Calculated properties

According to r²SCAN, Sc₆CoRu₅ (space group Immm, no. 71) has a net magnetic moment of 0.00 μB/formula unit.
At the r²SCAN level, cubic cesium lithium molybdate shows a net magnetic moment of 0.00 μB/formula unit.
According to r²SCAN, Mn₂RuAuSb₂ (space group P4̄m2, no. 115) (remark: another spin order may be lower) has a net magnetic moment of 7.75 μB/formula unit.
At the r2SCAN+U level, CuMnAsO₄ (space group Cmcm, no. 63) shows a net magnetic moment of 0.00 μB/formula unit.
At the r²SCAN level, CuRh2O4 (space group Fd-3m) shows a net magnetic moment of 0.78 μB/formula unit.
According to r²SCAN, Ti₆VZn₃Ga₆Al₁₂ (space group R3̄, no. 148) (remark: the magnetic order is undecided) has a net magnetic moment of 1.93 μB/formula unit.
At the r²SCAN level, La₄O₄Se₃ (space group Amm2, no. 38) shows a net magnetic moment of 0.00 μB/formula unit.
At the r²SCAN level, Cs₃Hg₆Sn₄F₂₃ (space group C2/m, no. 12) shows a net magnetic moment of 0.00 μB/formula unit.
According to r2SCAN+rVV10, Zr₂OSe₃ (space group Ibam, no. 72) has a net magnetic moment of 0.00 μB/formula unit.
According to r2SCAN+rVV10, BiTeF (space group R3̄m, no. 166) has a net magnetic moment of 0.00 μB/formula unit.
At the r2SCAN+rVV10 level, Mg₄P₂IBr (space group I4̄, no. 82) shows a net magnetic moment of 0.00 μB/formula unit.
According to r²SCAN, WTi₂VO₈ (space group Cmmm, no. 65) (remark: not the ground state) has a net magnetic moment of 3.0 μB/formula unit.
At the GGA-PBE level, Hf₂MnRh (space group Fm3̄m, no. 225) shows a net magnetic moment of 0.00 μB/formula unit.
According to r²SCAN, Ba₂Sc₅Pt₄Sb₅S₂ (space group I4̄m2, no. 119) has a net magnetic moment of 0.00 μB/formula unit.
According to GGA-PBE, BaMoP2O8 (space group C2/m) (remark: other calculations of this phase find no net moment) has a net magnetic moment of 2.00 μB/formula unit.
According to r2SCAN+rVV10, KIrS₂ (space group R3̄m, no. 166) has a net magnetic moment of 0.00 μB/formula unit.
At the optPBE-vdW level, V2Fe3Al (space group P4/mmm) (remark: other calculations of this phase find no net moment) shows a net magnetic moment of 0.83 μB/formula unit.
At the rVV10 level, CsGdCdSe₃ (space group Cmcm, no. 63) (remark: in its own antiferromagnetic order) shows a net magnetic moment of 0.00 μB/formula unit.
According to LDA+U, ErTiGe (space group P4/nmm, no. 129) has a net magnetic moment of 2.43 μB/formula unit.
According to r²SCAN, Li₂Ba₂Y₃H₁₂ (space group I4mm, no. 107) has a net magnetic moment of 0.00 μB/formula unit.
According to r²SCAN, Ba₉V₄Sb₂O₂₄ (space group P3̄m1, no. 164) has a net magnetic moment of 0.00 μB/formula unit.
According to r2SCAN+rVV10, CoNi₁₂Cu₃ (space group P4/mmm, no. 123) (remark: another spin order may be lower) has a net magnetic moment of 9.13 μB/formula unit.
According to r²SCAN, Sc₂RhIr₁₁Sn₂B₂ (space group P4mm, no. 99) has a net magnetic moment of 0.00 μB/formula unit.
According to optB86b-vdW, HfCu (space group P4/nmm, no. 129) has a net magnetic moment of 0.00 μB/formula unit.
According to r2SCAN+rVV10, LaMg₃InAs₄ (space group Pnma, no. 62) has a net magnetic moment of 0.00 μB/formula unit.
At the GGA-PBEsol level, TiCrO₄ (space group Pmn2₁, no. 31) shows a net magnetic moment of 2.00 μB/formula unit.
At the r²SCAN level, HfZrN₂Se (space group P3̄m1, no. 164) shows a net magnetic moment of 0.00 μB/formula unit.
According to r2SCAN+U, CsPu₂Cl₁₁ (space group Ibam, no. 72) has a net magnetic moment of 0.00 μB/formula unit.
According to GGA-PBE, Cu₃Ta₄S₈ (space group R3m, no. 160) has a net magnetic moment of 0.00 μB/formula unit.
At the GGA-PBEsol level, FeSn2 (space group P4/mmm) (remark: another spin order may be lower) shows a net magnetic moment of 1.09 μB/formula unit.
According to rVV10, HfVN₂ (space group R3m, no. 160) (remark: another spin order may be lower) has a net magnetic moment of 1.34 μB/formula unit.
According to r²SCAN, KAs (space group P2₁2₁2₁, no. 19) has a net magnetic moment of 0.00 μB/formula unit.